Computed values

When an a-Al<sub>0.8</sub>Hf<sub>0.2</sub>O<sub>1.6</sub>/4H-SiC gate stack is calculated with r²SCAN with hybrid band edges (remark: a learned potential made the glass), the hole barrier is 2.717 eV.